| Compound | Space group | Theory | Result |
|---|---|---|---|
| tetragonal C2 Mg1 | P4<sub>2</sub>/mnm | PBEsol | conventional cell volume 75.49 Å³; number of atoms in the cell 6 |
| orthorhombic Al1 As2 Ga2 P1 | Imm2 | PBEsol | conventional cell volume 262.6 Å³; number of formula units Z 2 |
| trigonal C1 Si1 Sn6 | P3m1 | r2SCAN | conventional cell volume 226.5 Å³; number of atoms in the cell 8 |
| tetragonal Ba4 O12 Sn1 Zr3 | P4/mmm | PBE | conventional cell volume 299.6 Å³; number of atoms in the cell 20; volume per atom 14.98 Å³ |